DFT results

cubic perovskite SrCrO3 (Pm-3m), (110) surface, ending in half a plane of O over SrCrO | DFT (r2SCAN) | moment within spheres of topmost atoms (Cr) 1.27 μB
B2 FeRh (Pm-3m), (111) surface, ending in half a plane of Fe over Rh | DFT (r2SCAN) | moment within spheres of topmost atoms (Fe) 3.44 μB | moment within spheres of topmost atoms (Rh) 0.98 μB
V2O(PO4) (I41/amd), (001) surface, ending in half a plane of V over 2 O | DFT (r2SCAN) | moment within spheres of topmost atoms (V) 1.55 μB
CsNiCl3 (P63/mmc), (11-20)-oriented surface, top layer half a layer of CsNiCl, then Cl | r²SCAN+U+rVV10 | moment within spheres of topmost atoms (Ni) 1.62 μB